Computed values

1. Cu2Li2Rb2S2Se [I-4m2]: HSE06 calculated band gap 1.99 eV
2. O15PdTe7 [P1]: HSE06+D3 calculated band gap 2.24 eV
3. boron monophosphide [P6_3mc]: HSE06 calculated band gap 2.07 eV; vs measured: BP (zinc blende, F-43m): band gap 2.0 eV
4. NaScAs2O7 [C2]: HSE06 calculated band gap 5.86 eV
5. Ba4O12Re2Sc [R-3m]: HSE06 calculated band gap 0.15 eV
6. C3H12GaN [R3m], at 6 GPa: rev-vdW-DF2 calculated band gap 5.13 eV
7. Ba2InNi2 [R-3m]: r2SCAN calculated band gap 0.00 eV
8. Al2BInN4 [P-42m], under biaxial strain of +3% in the (001) plane, other dimensions fixed: r2SCAN calculated band gap 2.12 eV